Calculated properties

Compound	Space group	Functional	Unit-cell volume [Å³]	Number of formula units Z
YPbH2	P63/mmc	r²SCAN	132.6	2